First-principles data

* BaSrNBr (R3m): PET-OMAD-S (machine-learned potential) bulk modulus 42 GPa
* Pr6N3S4Br (Pnma): r2SCAN bulk modulus 76 GPa
* Cs2Mo3O10 (C2/c): r2SCAN bulk modulus 21 GPa
* Tl2CeS3 (C2/m): r2SCAN+rVV10 bulk modulus 41 GPa
* CuMgNiO3 (Cm): r2SCAN+U bulk modulus 174 GPa
* LiSc3O4 (I4/mmm): r2SCAN+rVV10 bulk modulus 182 GPa
* Ti4N (Pm-3m): PBEsol bulk modulus 170 GPa
* Ba2AuTe2F2 (P-4m2): r2SCAN+rVV10 bulk modulus 50 GPa
* Nb2Fe3Co (R-3m): MACE-MPA-0 (machine-learned potential) bulk modulus 170 GPa
* NbWIr6 (P-6m2): r2SCAN bulk modulus 360 GPa
* Sr2LuBiO6 (P21/c): r2SCAN+rVV10 bulk modulus 139 GPa
* Al2(CN2)3 (R-3c): r2SCAN bulk modulus 113 GPa
* ScHf2CuAu2Zn3 (Amm2): r2SCAN bulk modulus 129 GPa
* ScInTeS5 (P1): PET-MAD-S 1.6 (machine-learned potential) bulk modulus 18 GPa
* MnFeRh4Al2 (P4/mmm): r2SCAN bulk modulus 210 GPa
* SrLaCuSbO6 (Pc): r2SCAN bulk modulus 123 GPa
* half-Heusler YPdBi: r2SCAN bulk modulus 86 GPa
* Cu3Nb2O8 (P-1): r2SCAN+U bulk modulus 121 GPa
* half-Heusler MgPtSn: r2SCAN bulk modulus 102 GPa
* Tm2Au2Sn (P42/mnm): r2SCAN bulk modulus 95 GPa
* CrFeAs4 (P2/m): r2SCAN bulk modulus 107 GPa
* BaZr2Si2O (Pmmn): r2SCAN bulk modulus 103 GPa
* Sr2CoZnO2Te2 (P3m1): MACE-MPA-0 (machine-learned potential) bulk modulus 47 GPa
* ordered Hg0.2Cd0.8Te (I-4): r2SCAN bulk modulus 40 GPa
* Na2C2 (I41/acd): r2SCAN bulk modulus 32 GPa
* ScAsTe (Pnma): r2SCAN+rVV10 bulk modulus 77 GPa
* PtCu6Al7 (P2/m): PBEsol bulk modulus 130 GPa
* BaRaCaSO6 (F-43m): vdW-DF2 bulk modulus 106 GPa
* Pd5PtCu2 (I4/mmm): PBEsol bulk modulus 206 GPa
* La2Au5Al8Si2 (Cmmm): r2SCAN bulk modulus 109 GPa
* Mg5Au4In (P4/mmm): r2SCAN bulk modulus 74 GPa
* Zn2LaS3 (P-3m1): HSE06 bulk modulus 80 GPa